Simulation summary

| crystal | space group | theory | result |
|---|---|---|---|
| BaN3SrTa | C2/c | r2SCAN | mean Ba Bader volume 25.6 Å³; mean Sr Bader volume 16.9 Å³; mean Ta Bader volume 11.4 Å³; mean N Bader volume 17.1 Å³ |
| Ru5Ti6V | Immm | r2SCAN | mean Ti Bader volume 9.5 Å³; mean V Bader volume 13.5 Å³; mean Ru Bader volume 20.9 Å³ |
| Ni6Y12Zn | Im-3 | r2SCAN | mean Y Bader volume 20.3 Å³; mean Ni Bader volume 25.6 Å³; mean Zn Bader volume 41.1 Å³ |
| CaAu2Ga | P63/mmc | r2SCAN | mean Ca Bader volume 13.1 Å³; mean Au Bader volume 25.8 Å³; mean Ga Bader volume 17.5 Å³ |
| AlBeLa3S7 | P63 | r2SCAN | mean La Bader volume 21.1 Å³; mean Be Bader volume 2.0 Å³; mean Al Bader volume 4.6 Å³; mean S Bader volume 28.5 Å³ |
| Ti5Ir4Pt | P4/mmm | r2SCAN | mean Ti Bader volume 9.1 Å³; mean Ir Bader volume 20.7 Å³; mean Pt Bader volume 21.6 Å³ |
| F6NiZr | Fm-3m | r²SCAN+U | mean Ni Bader volume 8.7 Å³; mean Zr Bader volume 9.9 Å³; mean F Bader volume 16.1 Å³ |
| Ir3Rh2S8 | C2/m | r2SCAN | mean Rh Bader volume 15.3 Å³; mean Ir Bader volume 15.1 Å³; mean S Bader volume 18.1 Å³ |
| AuC2SbY4 | P-6m2 | r2SCAN | mean Y Bader volume 15.2 Å³; mean Au Bader volume 31.1 Å³; mean C Bader volume 20.9 Å³; mean Sb Bader volume 36.7 Å³ |
| Ir3La2PdSn4 | P-4m2 | r2SCAN | mean La Bader volume 22.5 Å³; mean Ir Bader volume 26.0 Å³; mean Pd Bader volume 20.9 Å³; mean Sn Bader volume 19.6 Å³ |
| Br9TeW | P21/m | r²SCAN+U+rVV10 | mean W Bader volume 13.4 Å³; mean Te Bader volume 20.6 Å³; mean Br Bader volume 35.6 Å³ |
| Br5MnRb2 | I4mm | r²SCAN+U+rVV10 | mean Rb Bader volume 29.0 Å³; mean Mn Bader volume 12.2 Å³; mean Br Bader volume 38.2 Å³ |
| Rb4Mg3F10 | I4/mmm | r2SCAN | mean Rb Bader volume 22.5 Å³; mean Mg Bader volume 4.6 Å³; mean F Bader volume 14.3 Å³ |
| Cs2Ga6Ge3S14 | P-3m1 | r²SCAN+rVV10 | mean Cs Bader volume 37.0 Å³; mean Ga Bader volume 12.3 Å³; mean Ge Bader volume 15.1 Å³; mean S Bader volume 29.9 Å³ |
| La3Co2Zn3 | Cmcm | r2SCAN | mean La Bader volume 24.7 Å³; mean Co Bader volume 19.1 Å³; mean Zn Bader volume 21.3 Å³ |
| Cr3GaMn2O8 | R-3m | r²SCAN+U | mean Mn Bader volume 11.8 Å³; mean Ga Bader volume 7.0 Å³; mean Cr Bader volume 7.8 Å³; mean O Bader volume 12.1 Å³ |
| AgCr4InSe8 | F-43m | r2SCAN | mean Ag Bader volume 23.1 Å³; mean In Bader volume 21.2 Å³; mean Cr Bader volume 11.0 Å³; mean Se Bader volume 28.1 Å³ |
| KAuC2 | P4/mmm | r2SCAN | mean K Bader volume 22.2 Å³; mean Au Bader volume 38.2 Å³; mean C Bader volume 16.0 Å³ |
| Fe8Hf3In | R3m | r2SCAN | mean Hf Bader volume 14.3 Å³; mean Fe Bader volume 14.0 Å³; mean In Bader volume 18.0 Å³ |
| AlCuFeTi | F-43m | r2SCAN | mean Ti Bader volume 9.9 Å³; mean Fe Bader volume 17.6 Å³; mean Cu Bader volume 16.6 Å³; mean Al Bader volume 8.5 Å³ |
| As4BaPd2Sr | Amm2 | r2SCAN | mean Ba Bader volume 25.4 Å³; mean Sr Bader volume 19.4 Å³; mean Pd Bader volume 19.9 Å³; mean As Bader volume 24.6 Å³ |
| FeTiV | Cmcm | r2SCAN | mean Ti Bader volume 10.6 Å³; mean V Bader volume 13.5 Å³; mean Fe Bader volume 16.0 Å³ |
| NbNi12Sn3 | P4/mmm | r2SCAN | mean Nb Bader volume 12.2 Å³; mean Ni Bader volume 11.8 Å³; mean Sn Bader volume 14.8 Å³ |
| Cl6Li2Re | R-3 | r²SCAN+rVV10 | mean Li Bader volume 3.5 Å³; mean Re Bader volume 13.3 Å³; mean Cl Bader volume 28.4 Å³ |
| AuMgZn | I4mm | r2SCAN | mean Mg Bader volume 5.7 Å³; mean Au Bader volume 26.9 Å³; mean Zn Bader volume 17.0 Å³ |
| CoSiTi | Pnma | r2SCAN | mean Ti Bader volume 9.8 Å³; mean Co Bader volume 13.6 Å³; mean Si Bader volume 15.2 Å³ |
| Cs3PrNd2Te6 | C2/m | r²SCAN+rVV10 | mean Cs Bader volume 40.5 Å³; mean Pr Bader volume 22.5 Å³; mean Nd Bader volume 21.8 Å³; mean Te Bader volume 51.2 Å³ |
| B2Ca2O5 | P21/c | r2SCAN | mean Ca Bader volume 12.0 Å³; mean B Bader volume 1.6 Å³; mean O Bader volume 15.9 Å³ |
| C-type GaO9P3 | - | r2SCAN | mean Ga Bader volume 6.6 Å³; mean P Bader volume 2.8 Å³; mean O Bader volume 15.3 Å³ |
| Au5InSr | I-4m2 | r2SCAN | mean Sr Bader volume 17.5 Å³; mean Au Bader volume 22.2 Å³; mean In Bader volume 16.7 Å³ |
| Ba3InPt | C2/m | r2SCAN | mean Ba Bader volume 37.5 Å³; mean Pt Bader volume 44.2 Å³; mean In Bader volume 59.0 Å³ |
| KNaV4O9·2H2O | C2/c | r²SCAN+U | mean K Bader volume 19.2 Å³; mean Na Bader volume 8.6 Å³; mean V Bader volume 8.2 Å³; mean O Bader volume 17.4 Å³; mean H Bader volume 2.3 Å³ |